Computed values

At the r2SCAN meta-GGA level, KCuFeSe2 (Cccm) shows a density of 4.76 g/cm^3, an energy above the convex hull of competing phases of 15 meV/atom and a cohesive energy per atom of 3.62 eV per atom. At the HSE06 hybrid DFT level, KGeCl3 (R3c) shows a theoretical direct band gap of 4.17 eV.